According to r2SCAN+rVV10, a (10-10) slab of SeTe (P3121) has a γ_surf of 0.22 J m-2.
According to r2SCAN + SOC, hole-type charge carriers in ClH2O2Tm (P21/m) has a maximum power factor divided by relaxation time at room temperature of 7.3 ×10¹⁰ W/(m K² s), a maximum power factor divided by relaxation time at 600 K of 19 ×10¹⁰ W/(m K² s) and a maximum power factor divided by relaxation time at 900 K of 32 ×10¹⁰ W/(m K² s).
At the r²SCAN level, Ag3Cu7 (P4/mmm) shows a mean atomic volume of 13.2 Å^3/atom.
At the r²SCAN level, As2Pd8Sn (P-1) shows a maximum ρλ over the transport axes of 25.0 ×10⁻¹⁶ Ω m².